First-principles data

According to HSE06 with spin–orbit coupling, mobile electrons in ZnRbBP₂O₈ (space group P1̄, no. 2) has a thermopower S with 1e+18 carriers/cm³ at 600 K of -506 μV K⁻¹, a thermopower S with 1e+19 carriers/cm³ at 600 K of -310 μV K⁻¹ and a thermopower S with 1e+20 carriers/cm³ at 600 K of -133 μV K⁻¹. At the r²SCAN with spin–orbit coupling level, p-type transport in cobalt phosphosulphide (space group Pbca, no. 61) (remark: The undoped crystal's own electrons and holes change the coefficient by 10 μV/K or more up to 10¹⁸ per cm³ at 900 K, and the second set's often at heavier doping and lower temperature too. Those values hang on the gap, and on giving electrons and holes the same relaxation time. r2SCAN usually makes a gap too narrow. HSE06 gives these bands a gap of 1.88 eV) shows a thermopower S with 1e+18 carriers/cm³ at 600 K of 648 μV K⁻¹, a thermopower S with 1e+19 carriers/cm³ at 600 K of 450 μV K⁻¹, a thermopower S with 1e+20 carriers/cm³ at 600 K of 258 μV K⁻¹ and a thermopower S with 1e+21 carriers/cm³ at 600 K of 112 μV K⁻¹. At the HSE06 with spin–orbit coupling level, mobile electrons in GST-124 (space group Pbam, no. 55) shows a thermopower S with 1e+18 carriers/cm³ at 600 K of -150 μV K⁻¹, a thermopower S with 1e+19 carriers/cm³ at 600 K of -318 μV K⁻¹, a thermopower S with 1e+20 carriers/cm³ at 600 K of -170 μV K⁻¹ and a thermopower S with 1e+21 carriers/cm³ at 600 K of -68 μV K⁻¹. At the r²SCAN with spin–orbit coupling level, p-type transport in AuGeP (space group C2, no. 5) (remark: The undoped crystal's own electrons and holes change the coefficient by 10 μV/K or more up to 10¹⁸ per cm³ at 600 K and up to 10¹⁹ at 900 K, and the second set's often at heavier doping and lower temperature too. Those values hang on the gap, and on giving electrons and holes the same relaxation time. r2SCAN usually makes a gap too narrow. HSE06 gives these bands a gap of 0.57 eV) shows a thermopower S with 1e+18 carriers/cm³ at 600 K of 303 μV K⁻¹, a thermopower S with 1e+19 carriers/cm³ at 600 K of 388 μV K⁻¹, a thermopower S with 1e+20 carriers/cm³ at 600 K of 216 μV K⁻¹ and a thermopower S with 1e+21 carriers/cm³ at 600 K of 86 μV K⁻¹. At the HSE06 with spin–orbit coupling level, mobile electrons in InSiTe₃ (space group C2/m, no. 12) shows a thermopower S with 1e+18 carriers/cm³ at 600 K of -603 μV K⁻¹, a thermopower S with 1e+19 carriers/cm³ at 600 K of -406 μV K⁻¹, a thermopower S with 1e+20 carriers/cm³ at 600 K of -220 μV K⁻¹ and a thermopower S with 1e+21 carriers/cm³ at 600 K of -79 μV K⁻¹. According to r²SCAN with spin–orbit coupling, mobile electrons in InZnGeAs₃ (space group Cm, no. 8) (remark: The undoped crystal's own electrons and holes change the coefficient by 10 μV/K or more up to 10¹⁸ per cm³ at 300 K, up to 10¹⁹ at 600 K and up to 10²⁰ at 900 K, and the second set's often at heavier doping and lower temperature too. Those values hang on the gap, and on giving electrons and holes the same relaxation time. r2SCAN usually makes a gap too narrow. HSE06 gives these bands a gap of 0.25 eV) has a thermopower S with 1e+18 carriers/cm³ at 600 K of -69 μV K⁻¹, a thermopower S with 1e+19 carriers/cm³ at 600 K of -140 μV K⁻¹ and a thermopower S with 1e+20 carriers/cm³ at 600 K of -116 μV K⁻¹. At the HSE06 with spin–orbit coupling level, mobile electrons in Au₂PtMgO₄ (space group P2/m, no. 10) shows a thermopower S with 1e+18 carriers/cm³ at 600 K of -623 μV K⁻¹, a thermopower S with 1e+19 carriers/cm³ at 600 K of -430 μV K⁻¹, a thermopower S with 1e+20 carriers/cm³ at 600 K of -241 μV K⁻¹ and a thermopower S with 1e+21 carriers/cm³ at 600 K of -94 μV K⁻¹. At the r²SCAN with spin–orbit coupling level, mobile electrons in BaAsF₇ (space group P1̄, no. 2) shows a thermopower S with 1e+18 carriers/cm³ at 600 K of -584 μV K⁻¹, a thermopower S with 1e+19 carriers/cm³ at 600 K of -387 μV K⁻¹, a thermopower S with 1e+20 carriers/cm³ at 600 K of -198 μV K⁻¹ and a thermopower S with 1e+21 carriers/cm³ at 600 K of -57 μV K⁻¹.